Calculated properties

LiPO2F2 (C2/c) by r²SCAN shifted to the HSE06 gap -> refractive index in the long-wavelength limit 1.38, high-frequency dielectric constant 1.90, refractive index at 589 nm 1.38, long-wavelength birefringence 0.014, birefringence at 589 nm 0.014, Abbe number (ν_d) 94
double perovskite Ca2LaNbO6 by DFT (r2SCAN) -> 44 component of the elastic stiffness tensor in Voigt notation 57.0 GPa, 55 component of the elastic stiffness tensor in Voigt notation 63.3 GPa, 66 component of the elastic stiffness tensor in Voigt notation 60.7 GPa, 15 component of the elastic stiffness tensor in Voigt notation 4.0 GPa, 25 component of the elastic stiffness tensor in Voigt notation 20.0 GPa, 35 component of the elastic stiffness tensor in Voigt notation -18.6 GPa
orthorhombic Ni2Si (001)/tetragonal SrHBr (001) by r²SCAN+rVV10 -> shortest interatomic distance across the interface 2.40 Å, interface dipole (ID) 0.776 eV
C2F6Se (P21/m) by HSE06+D3(BJ) -> theoretical lowest direct band-gap energy E_dir 4.087 eV
Ag2CdZn3Ga2S8(011) (P1), outermost layer Ag, subsurface S, from the bulk band edges by DFT (r2SCAN) -> surface ionization energy 6.20 eV
ordered CsI0.5Br3.5 (I4/mmm) by r²SCAN+rVV10 shifted to the HSE06 gap -> theoretical offset of the absorption onset above the band gap 0.00 eV, threshold energy for direct absorption of 10 per micrometer 2.38 eV, direct-transition absorption coefficient α(589 nm) 0.00 per μm, photovoltaic efficiency limit of a 0.5 μm film from direct optical transitions 16.2 %
CdScSe2 (P4/mmm) by MS1 -> density of states within about 0.2 eV of the Fermi energy 0.469 states/eV per atom, Fermi velocity averaged over the Fermi surface 5.749 10⁵ m/s
Nb2FePd9 (P4/mmm) by r²SCAN + spin-orbit coupling -> orbital moment per Nb atom (M ∥ c) 0.000 μB
YMn3O5 (P3m1) by DFT (r2SCAN) (remark: the magnetic order is undecided) -> maximum local moment m_max 3.91 μB, saturation magnetization 0.00 T
cubic NdN (100)/cubic PbSe (110) by r²SCAN+rVV10 -> work of separation 0.73 J m-2, shortest interatomic distance across the interface 2.39 Å, interface dipole (ID) -1.13 eV
CaGe2O5 (Pbam), N at the O position by r²SCAN, against HSE06's band edges -> donor transition level below the conduction band minimum 3.45 eV, depth of the deepest energy level introduced by nitrogen 2.27 eV, acceptor ionisation energy (E_A − E_V) 2.60 eV
PbSi5 (C2/m) by ωB97X -> theoretical E_gap 4.56 eV
PaU2O8 (Pmma) by DFT (r2SCAN) -> Pa 6d orbital occupancy per atom 1.5, DOS-weighted average of E − E_VBM over occupied Pa 6d states -4.68 eV, Pa 5f orbital occupancy per atom 1.4, DOS-weighted average of E − E_VBM over occupied Pa 5f states -3.41 eV, U 6d orbital occupancy per atom 1.5, DOS-weighted average of E − E_VBM over occupied U 6d states -4.75 eV
BaAgI3(001) (C2/m), film 15.2 angstroms in thickness by DFT (r2SCAN) -> theoretical lowest direct band-gap energy E_dir 3.276 eV
Ba3Pt (Cmcm) by r²SCAN+rVV10 -> theoretical band gap energy E_g of the free-standing monolayer 0.00 eV
SrY4Se5 (C2/m) by r²SCAN+rVV10 -> daylight transmittance of a 10 nm film 79 %, width of the energy range where the principal components of Re ε differ in sign 0.20 eV, mean ε2 over 800–2500 nm (interband only, no Drude term) 25